Simulation summary

With r2SCAN, we obtain for Zr9N8 in I4/mmm a volume of the unit cell (Z = 2) of 434.5 Å³.
Calculations on HfTi3O8 in C222 with r2SCAN yield a volume of the unit cell of 289.2 Å³ and a number of atoms in the cell of 24.
With rVV10, we obtain for ZrW2Se8 in P-3m1 a volume of the unit cell (11 atoms) of 325.1 Å³.
Calculations on Zn2SnSiO6 in R3 with rigid-ion Morse (force field) yield a volume of the unit cell (hexagonal axes) of 303.8 Å³, a number of formula units Z of 3 and a volume per atom of 10.13 Å³.
With r2SCAN, we obtain for Sc3Rh4Hg2H in I4/mmm a volume of the unit cell (20 atoms) of 319.2 Å³ and a volume per atom of 15.96 Å³.
With WC, we obtain for ordered Ga0.5Al0.5P in P3m1 a volume of the unit cell (4 atoms) of 81.27 Å³ and a volume per atom of 20.32 Å³.
Calculations on Mg2Zn5O7 in R3m with PET-MAD-S 1.6 (machine-learned potential) yield a volume of the unit cell (hexagonal axes, Z = 3) of 495.4 Å³.
With PET-OMATPES (a learned potential that was trained on r2SCAN), at its own relaxed structure and not DFT's, we obtain for HfRh in Pm-3m a volume of the unit cell of 34.28 Å³ and a number of formula units Z of 1.
With r2SCAN+SOC, we obtain for Sc3Sb2 in R-3m a volume of the unit cell (hexagonal axes, Z = 6) of 776.1 Å³ and a volume per atom of 25.87 Å³.
With PW91, we obtain for perovskite barium tin oxide a volume of the unit cell (5 atoms) of 73.30 Å³.
Calculations on potassium hexafluorovanadate(V) in R-3 with r2SCAN+rVV10 yield a volume of the unit cell (hexagonal axes) of 319.0 Å³ and a number of formula units Z of 3.
Calculations on Ag3Al5 in Cm with r2SCAN+rVV10 yield a volume of the unit cell (16 atoms) of 258.7 Å³.
With LDA, we obtain for VSn2S6 in P-3m1 a volume of the unit cell (Z = 1) of 176.9 Å³.
Calculations on V2TaIr in P42/mmc with PET-MAD-S 1.6 (machine-learned potential) yield a volume of the unit cell of 118.8 Å³, a number of formula units Z of 2 and a volume per atom of 14.85 Å³.
Calculations on TiCrIr2B2 in P-62m with r2SCAN yield a volume of the unit cell (Z = 3) of 203.0 Å³.
With PET-MAD-S 1.6 (machine-learned potential), we obtain for HfW2VC4 in I4/mmm a volume of the unit cell of 166.6 Å³ and a number of atoms in the cell of 16.
Calculations on Mo2CH in P-3m1 with r2SCAN yield a volume of the unit cell (Z = 1) of 38.72 Å³.
With PET-OMat-S (machine-learned potential), we obtain for VNi5 in Cmmm a volume of the unit cell (12 atoms) of 132.2 Å³ and a volume per atom of 11.02 Å³.
Calculations on NaNbV2O6 in C2/m with r2SCAN+U yield a volume of the unit cell (Z = 4) of 478.8 Å³ and a volume per atom of 11.97 Å³.
With PBEsol, we obtain for VW2TaO8 in Cmm2 a volume of the unit cell of 261.4 Å³ and a number of atoms in the cell of 24.
Calculations on Sc(TeO3)F in Pnna with r2SCAN yield a volume of the unit cell (Z = 8) of 709.9 Å³.
With PBE, we obtain for SrCaZrTiO6 in I-4 a volume of the unit cell of 256.4 Å³ and a number of formula units Z of 2.
Calculations on HfTiC2 in Cmmm with PBE yield a volume of the unit cell of 97.28 Å³ and a number of formula units Z of 2.
Calculations on YZrAs2 in R-3m with r2SCAN yield a volume of the unit cell (hexagonal axes) of 266.7 Å³ and a number of formula units Z of 3.